Simulation summary

compound	symmetry	method	shear modulus [GPa]	Young modulus [GPa]	negative ratio of transverse to axial strain	calculated density [g/cc]	B [GPa]	AU
intermetallic Ba6Rh2Pt	P-31m, trigonal	r2SCAN	9.6	25.5	0.32	5.49	24.0	0.03